DFT results

| compound | space group | system | theory | WF [eV] |
|---|---|---|---|---|
| In₅Sn (101̄0) surface | R32, No. 155 | 9.9 Å thick film | DFT-LDA | 4.00 |
| SrIrO₄ (010) surface | Pbcm, No. 57 | terminated by half a layer of O, with Sr beneath | r²SCAN | 4.61 |